First-principles data

When monoclinic C2H2KN5O2 [P21/c] is calculated with r²SCAN+rVV10, the volume of the conventional unit cell is 571.7 Å³ and the number of formula units Z is 4.
When tetragonal TaVSn2 [I4mm] is calculated with r2SCAN meta-GGA, the unit-cell volume (8 atoms) is 166.1 Å³.
When tetragonal WCo3Al2 [P4/mmm] is calculated with HSE12s, the volume of the conventional unit cell (Z = 1) is 68.55 Å³.
We ran r2SCAN meta-GGA on Ag2WO4 [P-1] and found that its unit cell volume is 401.8 Å³ and its number of formula units Z is 4.
We ran r²SCAN+rVV10 on monoclinic CuHgInI6 [Cc] and found that its conventional cell volume is 1566 Å³ and its number of formula units Z is 4.
When LuHBrI [P-3m1] is calculated with HSE06+D3(BJ), the cell volume is 177.5 Å³ and the number of atoms in the cell is 8.
When W2MoO7 [P-1] is calculated with r²SCAN+U+rVV10, the volume of the conventional unit cell (40 atoms) is 468.8 Å³.
We ran r2SCAN meta-GGA on RbCdAuS2 [Pcca] and found that its cell volume V is 554.2 Å³ and its number of atoms in the cell is 20.
We ran DFT (PBE) on tetragonal PtPd [I41/amd] and found that its volume of the unit cell (Z = 4) is 123.2 Å³ and its volume per atom is 15.40 Å³.
When 3C-SiC [F-43m] is calculated with Tersoff (force field), the volume of the conventional unit cell (8 atoms) is 80.68 Å³.
We ran PET-OMAD-S (machine-learned potential) on Nb5VSn2 [P-4m2] and found that its volume of the conventional unit cell (8 atoms) is 141.3 Å³.
We ran r²SCAN+rVV10 on orthorhombic SrHgHf2O6 [Imm2] and found that its cell volume is 264.0 Å³ and its number of formula units Z is 2.
We ran SG4 on orthorhombic TiNb2Ge6 [C222] and found that its cell volume V is 281.8 Å³, its number of formula units Z is 2 and its volume per atom is 15.66 Å³.
When tetragonal Nd2NiO4 [I4/mmm] is calculated with r²SCAN+U, the volume of the unit cell (14 atoms) is 180.6 Å³.
We ran PET-OMAD-S (machine-learned potential) on In2GaAlN4 [Pm] and found that its volume of the conventional unit cell is 104.4 Å³, its number of formula units Z is 1 and its volume per atom is 13.05 Å³.
We ran PET-OMat-S (machine-learned potential) on fcc Ru and found that its unit cell volume is 55.29 Å³ and its number of atoms in the cell is 4.
We ran MACE-MPA-0+D3(BJ) (machine-learned potential) on rhombohedral Mg4S5O3 [R3] and found that its cell volume V (hexagonal axes) is 533.9 Å³ and its number of atoms in the cell is 36.
When Ti5Si2Sb [I4/mcm] is calculated with r2SCAN meta-GGA, the unit cell volume (Z = 4) is 526.4 Å³.
When triclinic AlGeO2(AsO4) [P1] is calculated with r2SCAN meta-GGA, the unit cell volume (9 atoms) is 123.4 Å³.
We ran r²SCAN+U on monoclinic Ca2FeO3Cl2 [C2/m] and found that its cell volume (16 atoms) is 289.1 Å³.
We ran r²SCAN+U on orthorhombic Li2MnTiO4 [Imma] and found that its conventional cell volume is 307.5 Å³, its number of atoms in the cell is 32 and its volume per atom is 9.610 Å³.
When tetragonal CaTl2SiSe4 [I-42m] is calculated with MACE-MPA-0 (machine-learned potential), the unit cell volume is 471.9 Å³ and the number of formula units Z is 2.
We ran PET-OMAD-S (machine-learned potential) on hexagonal YGa2 [P6/mmm] and found that its unit-cell volume (Z = 1) is 60.53 Å³ and its volume per atom is 20.18 Å³.
We ran PET-OMAD-S (machine-learned potential) on tetragonal Zr2Pd2InSb [I-42d] and found that its volume of the unit cell is 501.9 Å³, its number of formula units Z is 4 and its volume per atom is 20.91 Å³.
We ran r²SCAN+U on Ba2MnTiO6 [Fm-3m] and found that its unit cell volume (Z = 4) is 492.8 Å³.
When tetragonal ordered CdGe0.5Si0.5P2 [I-4] is calculated with r2SCAN meta-GGA, the volume of the conventional unit cell is 349.4 Å³, the number of atoms in the cell is 16 and the volume per atom is 21.84 Å³.
We ran PET-MAD-S 1.6 (machine-learned potential) on zinc blende FeN [F-43m] and found that its unit cell volume is 73.49 Å³ and its number of atoms in the cell is 8.
When monoclinic ordered AlP0.8Sb0.1As0.1 [Pm] is calculated with PET-MAD-S 1.6+D3(BJ) (machine-learned potential), the conventional cell volume (20 atoms) is 424.8 Å³ and the volume per atom is 21.24 Å³.
When Pt is calculated with DFT-LDA, the unit cell volume is 58.96 Å³ and the number of atoms in the cell is 4.
We ran PET-MAD-S 1.6 (machine-learned potential) on monoclinic TaW2 [C2/m] and found that its cell volume V is 198.7 Å³ and its number of atoms in the cell is 12.
We ran DFT-LDA on monoclinic Ga4AlAs5 [Cm] and found that its cell volume is 446.9 Å³ and its number of formula units Z is 2.
When cubic Lu3TiO6 [Ia-3] is calculated with r²SCAN+U, the cell volume V (80 atoms) is 1052 Å³.